Computed values

[r2SCAN] trigonal HgSb2 [No. 164] (remark: on (0001)): potential of zero charge in r2SCAN = -0.45 V, double layer's capacitance in r2SCAN = 13.0 μF/cm²